First-principles data

We ran r2SCAN on Ag$_{2}$Cr$_{2}$SiS$_{6}$ [C2/m] and found that its energy above hull is 35 meV/atom, its cohesive energy is 3.90 eV/atom and its density is 4.09 g/cm³. We ran r2SCAN on Th$_{2}$Fe$_{3}$B$_{6}$ [Cmmm] and found that its volume is 11.6 Å³ per atom.